We ran r2SCAN with HSE06 band edges on hydrogen in an interstitial position (H_i) in YCN2F (#11) (in the growth that favours it most) and found that its formation energy at the VBM for charge state +1 is -0.54 eV, its formation energy at the VBM for charge state 0 is 2.63 eV and its formation energy at the VBM for charge state -1 is 4.95 eV.
We ran r2SCAN with HSE06 band edges on a fluorine-for-oxygen substitution (F_O) in SbP5O14 (#62) (site 4c at 0.47 0.25 0.17, in the growth that favours it most) (remark: further charges may be stable) and found that its formation energy at the VBM for charge state +1 is -2.72 eV, its formation energy at the VBM for charge state 0 is 2.02 eV and its formation energy at the VBM for charge state -1 is 4.86 eV.
When Ho on Na's site in Rb2NaHoF6 (I4/m) (in the growth that favours it most) is calculated with r2SCAN with HSE06 band edges (remark: further charges may be stable), the formation energy at the VBM for charge state +2 is -13.30 eV, the formation energy at the VBM for charge state +1 is -5.75 eV and the formation energy at the VBM for charge state 0 is 2.21 eV.
We ran r2SCAN with HSE06 band edges on a chlorine-for-oxygen substitution (Cl_O) in AuLaO (#129) (in the growth that favours it most) (remark: The perfect crystal gains by a distortion that a defect or a carrier set off in another calculation, so it is probably unstable at 0 K, and these numbers are for the undistorted form) and found that its formation energy at the VBM for charge state +1 is 1.47 eV and its formation energy at the VBM for charge state 0 is 1.84 eV.
When argon in an interstitial position (Ar_i) in β-Ga2O3 (#12) (in the growth that favours it most) is calculated with r2SCAN with HSE06 band edges (remark: further charges may be stable), the formation energy at the VBM for charge state 0 is 6.74 eV.
When a magnesium-for-gallium substitution (Mg_Ga) in AlGaZnO4 (#74) (in the growth that favours it most) is calculated with r2SCAN with HSE06 band edges (remark: further charges may be stable), the formation energy at the VBM for charge state 0 is 1.61 eV and the formation energy at the VBM for charge state -1 is 2.75 eV.
We ran r2SCAN with HSE06 band edges on B vacancy in Ba(BF4)2 (C2/m) (in the growth that favours it most) and found that its formation energy at the VBM for charge state +1 is 1.58 eV, its formation energy at the VBM for charge state 0 is 4.13 eV, its formation energy at the VBM for charge state -1 is 7.37 eV, its formation energy at the VBM for charge state -2 is 11.64 eV and its formation energy at the VBM for charge state -3 is 17.50 eV.
When a rubidium-site vacancy (V_Rb) in RbBS3 (#14) (in the growth that favours it most) is calculated with r2SCAN with HSE06 band edges (remark: further charges may be stable), the formation energy at the VBM for charge state 0 is 0.70 eV and the formation energy at the VBM for charge state -1 is 1.59 eV.
We ran r2SCAN with HSE06 band edges on an aluminum-for-titanium substitution (Al_Ti) in TiPbO3 (#15) (site 4e at 0 0.43 0.25, in the growth that favours it most) (remark: further charges may be stable) and found that its formation energy at the VBM for charge state -1 is 1.98 eV.
When a potassium-for-barium substitution (K_Ba) in Ba2OTe (#129) (site 2a at 0.75 0.25 0, in the growth that favours it most) is calculated with r2SCAN+rVV10 with HSE06 band edges (remark: further charges may be stable), the formation energy at the VBM for charge state 0 is 1.42 eV and the formation energy at the VBM for charge state -1 is 1.67 eV.
We ran r2SCAN with HSE06 band edges on hydrogen in an interstitial position (H_i) in Sc3YO6 (#206) (in the growth that favours it most) and found that its formation energy at the VBM for charge state +1 is -1.76 eV and its formation energy at the VBM for charge state -1 is 5.12 eV.
When Al on Mg's site in MgSnAsP (I212121) (in the growth that favours it most) is calculated with r2SCAN+rVV10 with HSE06 band edges, the formation energy at the VBM for charge state +1 is -0.53 eV, the formation energy at the VBM for charge state 0 is 1.17 eV and the formation energy at the VBM for charge state -1 is 3.25 eV.
We ran r2SCAN with HSE06 band edges on interstitial F in Mg2(SeO3)F2 (Pnma) (in the growth that favours it most) and found that its formation energy at the VBM for charge state 0 is 1.97 eV and its formation energy at the VBM for charge state -1 is 4.47 eV.
We ran r2SCAN+rVV10 with HSE06 band edges on C on As's site in K2Mg2AsP (P4mm) (in the growth that favours it most) and found that its formation energy at the VBM for charge state +1 is 2.11 eV, its formation energy at the VBM for charge state 0 is 2.34 eV and its formation energy at the VBM for charge state -1 is 3.52 eV.
We ran r2SCAN with HSE06 band edges on a nitrogen-for-oxygen substitution (N_O) in La2O2Se (#164) (in the growth that favours it most) and found that its formation energy at the VBM for charge state +2 is 1.01 eV, its formation energy at the VBM for charge state 0 is 1.15 eV and its formation energy at the VBM for charge state -1 is 1.98 eV.
When a lithium-for-mercury substitution (Li_Hg) in ordered Hg0.25Cd0.75Te (#115) (in the growth that favours it most) is calculated with r2SCAN+rVV10 with HSE06 band edges, the formation energy at the VBM for charge state +1 is 0.92 eV, the formation energy at the VBM for charge state 0 is 0.72 eV and the formation energy at the VBM for charge state -1 is 0.75 eV.